Formula & Space group & Theory & Mean atomic volume [Å³/atom] \\
\hline
Si$_{2}$H$_{4}$O(OH)Cl & #1 & r²SCAN+D4 & 13.8 \\
BaCaF$_{8}$ & #10 & r²SCAN+rVV10 & 16.8 \\